{"formula": "Sr2SnSiGe", "sg": "Pm", "xc": "PET-OMat-S (machine-learned potential)", "highest Gamma-point phonon wavenumber of the calculated cell [cm⁻¹]": 297.8, "energy of mixing ΔE_mix (reference states: Sr2SnGe2 and Sr2SnSi2, both in space group Cmmm) [meV per atom]": 6.137}
{"formula": "VPd3Pt4 intermetallic", "sg": "I4/mmm, tetragonal", "xc": "DFT-r2SCAN", "maximum ρλ over the transport axes [×10⁻¹⁶ Ω m²]": 16.8}
{"formula": "lanthanum magnesium gallium germanide (LaMg2GaGe)", "sg": "I4mm, tetragonal", "xc": "DFT-r2SCAN", "imaginary dielectric function ε_2 (interband only) at 3 eV": 14, "imaginary dielectric function ε_2 (interband only) at 5 eV": 8.2}
{"formula": "gold zirconium oxide (Au4ZrO4)", "sg": "C2, monoclinic", "xc": "DFT-r2SCAN", "D_calc [g/cm³]": 11.38, "energy above the convex hull of competing phases [meV per atom]": 101, "cohesive energy per atom [eV/atom]": 4.62, "DOS(E_F) [per eV per atom]": 0.12}